formula	space group	method	result
Ca2CuGe2Si	Fmmm	r²SCAN	C44 34.6 GPa; C55 69.5 GPa; C66 35.0 GPa
triclinic C12H8MnN6O5	P-1	r2SCAN+rVV10	C24 11.4 GPa; C25 -2.0 GPa; C26 -3.6 GPa; C34 17.7 GPa; C35 8.1 GPa; C36 -1.8 GPa